r2SCAN meta-GGA run on KNaAgF6 (space group #5) finished: electrons per atom (filled shells, K 3p) = 6.0, band centre from the valence band top (filled shells, K 3p) = -10.13 eV, electrons per atom (filled shells, Ag 4d) = 8.6, band centre from the valence band top (filled shells, Ag 4d) = -4.91 eV, electrons per atom (filled shells, F 2p) = 5.6, band centre from the valence band top (filled shells, F 2p) = -2.40 eV
r2SCAN meta-GGA run on SrScRh2 (space group #123) finished: electrons per atom (filled shells, Sc 3d) = 1.7, band centre from the Fermi level (filled shells, Sc 3d) = -2.29 eV, electrons per atom (filled shells, Rh 4d) = 8.7, band centre from the Fermi level (filled shells, Rh 4d) = -1.97 eV
r2SCAN meta-GGA run on Y2FeRhGa4 (space group #38) finished: electrons per atom (filled shells, Y 4d) = 2.1, band centre from the Fermi level (filled shells, Y 4d) = -2.41 eV, electrons per atom (filled shells, Fe 3d) = 6.6, band centre from the Fermi level (filled shells, Fe 3d) = -2.71 eV, electrons per atom (filled shells, Rh 4d) = 8.4, band centre from the Fermi level (filled shells, Rh 4d) = -2.46 eV
r²SCAN+rVV10 run on Cs3LaAc2Te6 (space group #12) finished: electrons per atom (filled shells, Ac 5f) = 0.4, band centre from the valence band top (filled shells, Ac 5f) = -1.84 eV, electrons per atom (filled shells, Te 5s) = 1.7, band centre from the valence band top (filled shells, Te 5s) = -9.54 eV, electrons per atom (filled shells, Te 5p) = 4.8, band centre from the valence band top (filled shells, Te 5p) = -1.03 eV
r2SCAN meta-GGA run on monoclinic Gd2MoO6 finished: electrons per atom (filled shells, Gd 5d) = 1.1, band centre from the valence band top (filled shells, Gd 5d) = -2.88 eV, electrons per atom (filled shells, Gd 4f) = 7.1, band centre from the valence band top (filled shells, Gd 4f) = -2.44 eV, electrons per atom (filled shells, Mo 4d) = 3.4, band centre from the valence band top (filled shells, Mo 4d) = -5.01 eV
r2SCAN meta-GGA run on LuYV2O8 (space group #119) finished: electrons per atom (filled shells, Lu 5d) = 1.1, band centre from the valence band top (filled shells, Lu 5d) = -2.65 eV, electrons per atom (filled shells, Lu 4f) = 14, band centre from the valence band top (filled shells, Lu 4f) = -1.57 eV, electrons per atom (filled shells, Y 4d) = 1.1, band centre from the valence band top (filled shells, Y 4d) = -2.61 eV
r2SCAN meta-GGA run on Ba10Ta10O21N9 (space group #47) finished: electrons per atom (filled shells, N 2p) = 4.3, band centre from the Fermi level (filled shells, N 2p) = -2.83 eV
r2SCAN meta-GGA run on Bi2ScO6 (space group #150) finished: electrons per atom (filled shells, Bi 6s) = 1.2, band centre from the Fermi level (filled shells, Bi 6s) = -9.36 eV, electrons per atom (filled shells, Bi 6p) = 1.1, band centre from the Fermi level (filled shells, Bi 6p) = -4.80 eV, electrons per atom (filled shells, Sc 3d) = 1.1, band centre from the Fermi level (filled shells, Sc 3d) = -3.40 eV